formula  symmetry  theory  remark  structural energy difference relative to the P42/mnm form [meV/atom]
Zr2N  I41/amd  LDA  doubtful: it includes the strain energy of another functional's geometry  3.46